Task: estimate the r²SCAN with HSE06 band edges result for O vacancy in Y3Ga5O12 in Ia-3d (in the growth that favours it most) (remark: further charges may be stable).
Answer: formation energy E_f of the defect with charge +2 for a Fermi level at the top of the valence band -4.53 eV, formation energy E_f of the defect with charge +1 for a Fermi level at the top of the valence band -1.73 eV and formation energy E_f of the defect with charge 0 for a Fermi level at the top of the valence band 1.29 eV

Task: estimate the DFT-r2SCAN result for Mg2CdZn2Se5 in C2.
Answer: G 21 GPa and E 56 GPa

Q: What does optB88-vdW give for a neutral H interstitial in RhPd3Te6 in R3 (30-atom cell)?
A: The average DOS within approximately ±0.4 eV of the Fermi level is 0.526 states/eV per atom.

Task: estimate the DFT-r2SCAN result for RaPtCm2O5 in P4/mbm.
Answer: V_zz(Ra) -14.1 ×10²¹ V/m² and η_Q(Ra) 0.00

Q: What does DFT-r2SCAN give for Hf10C6As5 in P-6m2?
A: The bulk modulus is 180 GPa.

Q: What does r²SCAN+rVV10 give for CuSnOS in P4/nmm?
A: The V_zz(O) is 5.24 ×10²¹ V/m², the η_Q(O) is 0.00, the O quadrupolar coupling constant C_Q (absolute value) is 3.25 MHz, the highest O NQR frequency is 0.974 MHz, the V_zz(S) is -1.35 ×10²¹ V/m² and the η_Q(S) is 0.00.

Q: What does DFT-r2SCAN give for InZr3F15 in R-3c (remark: without LO-TO splitting)?
A: The top zone-centre optical mode is 635 cm⁻¹.

Task: estimate the DFT-r2SCAN result for an In3S4(100) slab in Fd-3m (terminated by 2 S over 2 In).
Answer: WF 4.55 eV

Q: What does DFT-r2SCAN give for Fe13Ge3 in Pm-3m?
A: The rms vibrational amplitude of iron along a single axis at T = 0 K is 0.042 angstrom and the rms vibrational amplitude of germanium along a single axis at T = 0 K is 0.043 angstrom.

Task: estimate the r²SCAN+D3(BJ) result for the (010) surface of Ru2Si in Pnma (8.0 Å film).
Answer: surface formation energy 2.83 J m-2

Task: estimate the r²SCAN+rVV10 result for I4/mcm Fe2B(001) on Pm-3m VRh3(100).
Answer: work of separation per unit area 5.83 J m-2, minimum distance across the interface d_min 2.27 angstrom and ΔΦ (Fe2B relative to VRh3) 0.56 eV

Q: What does DFT-r2SCAN give for ZrNi4Al in F-43m?
A: The reflectance dip wavelength is 530 nm and the R_min at the reflectivity dip is 50 %.

Q: What does r²SCAN+U give for K2NiF6 in Fm-3m?
A: The wavenumber of the highest-lying longitudinal polar phonon is 688 cm⁻¹.

Task: estimate the r²SCAN+U result for Mn3Nb(PO4)4 in P1.
Answer: hole mass parallel to the c-axis 39 m0

Task: estimate the vdW-DF-C09 result for orthorhombic BaTiO3 (+1.5% shear deformation between [010] and [100]).
Answer: hole effective mass m_h* harmonically averaged over directions 1.144 m0, ΔE vs. the undeformed cell 1.182 meV/atom and shear stress τ 1.960 GPa

Task: estimate the DFT-HSE06 result for CsCrVI6 in P312.
Answer: max abs(m) in Cr atomic spheres 3.22 μB and max abs(m) in V atomic spheres 2.67 μB

Q: What does HSE06 + SOC give for hole transport in BiCuO2 in P2_1/m?
A: The 900 K Seebeck coefficient when doped to 1e+18 carriers per cubic centimeter is 810 uV/K, the 900 K Seebeck coefficient when doped to 1e+19 carriers per cubic centimeter is 612 uV/K, the 900 K Seebeck coefficient when doped to 1e+20 carriers per cubic centimeter is 414 uV/K and the 900 K Seebeck coefficient when doped to 1e+21 carriers per cubic centimeter is 221 uV/K.

Q: What does DFT-r2SCAN give for La2Fe2S5 in Cmc2_1?
A: The spontaneous polarization is 27.7 μC/cm², the switching energy barrier ΔE (upper limit) is 29.0 meV/atom, the polar well depth ΔE per atom (upper bound) is 29.0 meV/atom, the intrinsic coercive field E_c (upper bound) is 12.4 MV/cm and the excess energy of the non-polar reference phase over the polar crystal is 29.0 meV/atom.

Task: estimate the HSE06 + SOC result for hole transport in double perovskite Sr2MgWO6 in I4/m.
Answer: maximum PF/τ at room temperature 29 ×10¹⁰ W/(m K² s), maximum PF/τ at 600 K 55 ×10¹⁰ W/(m K² s) and maximum PF/τ at 900 K 67 ×10¹⁰ W/(m K² s)

Q: What does DFT-r2SCAN give for a FeNi3Ge4(11-23) slab in R3?
A: The surface formation energy is 0.83 J m-2.

Task: estimate the DFT-r2SCAN result for Ca4TiTa3N8 in R-3m.
Answer: calculated band-gap energy 0.00 eV

Q: What does SevenNet-0 (machine-learned potential) give for Rb2CdF2I2 in I4/mmm?
A: The formation energy is -1.86 eV atom⁻¹.

Q: What does r²SCAN+U give for Mg5CoO6 in C2/m (at 300 K)?
A: The cubic anharmonic force as a percentage of the harmonic force at classical thermal displacements is 13 and the percent 4-phonon contribution to τ⁻¹ of heat-carrying phonons is 6.

Task: estimate the DFT-HSE06 result for Tl3Mg2Br7 in Cmmm.
Answer: calculated direct band gap 4.11 eV, calculated E_g^SOC 3.60 eV and calculated smallest same-k valence-to-conduction gap with SOC 3.84 eV

Task: estimate the DFT-r2SCAN result for Zr3PdPt2Zn2In in Amm2.
Answer: Fermi-level DOS including spin-orbit effects 0.56 per eV per atom

Q: What does DFT-r2SCAN give for a Li13Sn5(0001) slab in P-3m1 (terminated by a half-occupied layer of Li over Li and Sn)?
A: The perpendicular relaxation of the outermost lithium atoms away from the slab's central plane is -0.66 angstrom.

Q: What does r²SCAN+rVV10 give for C8H11FeO5 in P2_1/m?
A: The mean atoms-in-molecules (AIM) charge on Fe is 1.96 e, the mean atoms-in-molecules (AIM) charge on H is 0.07 e, the mean atoms-in-molecules (AIM) charge on C is 0.44 e and the mean atoms-in-molecules (AIM) charge on O is -1.25 e.

Task: estimate the DFT-r2SCAN result for Pd7InBi2 in I4/mmm.
Answer: imaginary part of the interband dielectric function at 0.5 eV 64, imaginary part of the interband dielectric function at 0.75 eV 62, imaginary part of the interband dielectric function at 1 eV 46, imaginary part of the interband dielectric function at 1.25 eV 36, imaginary part of the interband dielectric function at 1.5 eV 31 and imaginary part of the interband dielectric function at 2 eV 20

Task: estimate the r²SCAN+rVV10 result for AgNiSb2 in P-3m1.
Answer: average DOS within approximately ±0.2 eV of the Fermi level 0.329 states/eV per atom, Fermi velocity averaged over the Fermi surface 7.816 10⁵ m/s, direction-averaged Drude plasma frequency 5.688 eV, in-plane Drude plasma frequency 6.257 eV, unscreened plasma frequency along c 4.334 eV and orientation-averaged ρλ product 13.60 10⁻¹⁶ Ω m²

Task: estimate the DFT-r2SCAN result for NaGeBiTe3 in P3m1 (under uniaxial strain of +1% in the [0001] direction).
Answer: effective mass of electrons 0.19 m0

Q: What does r²SCAN+U give for MnP4O12 in P2_1/c?
A: The mean atoms-in-molecules (AIM) charge on Mn is 2.19 e, the mean atoms-in-molecules (AIM) charge on P is 3.89 e and the mean atoms-in-molecules (AIM) charge on O is -1.48 e.

Q: What does DFT-r2SCAN give for HfTi2C2 in R-3m?
A: The real part of the dielectric constant at a wavelength of 633 nm is 5.4 and the Im(ε) at 633 nm is 15.